With r2SCAN+rVV10, we obtain for Ta3WBC3 (#63) a plasma frequency maximized over polarization directions of 6.77 eV and a range of the plasma energy ħω_p over all directions (highest minus lowest) of 4.50 eV.